DFT results

formula; symmetry; functional; conventional cell volume [Å³]; number of formula units Z
orthorhombic BaSrAu3; Amm2; DFT-r2SCAN; 582.2; 4